First-principles data

When a (102)-oriented KSmF4 surface in No. 62 (F-terminated, with KF beneath) is calculated with r2SCAN (remark: 4f levels left out), the filled surface-state position with respect to the VB maximum is 0.52 eV, the depth of empty surface states below the conduction band minimum is 1.02 eV and the mean tensile surface stress (τ_11 + τ_22)/2 is 0.1 N/m.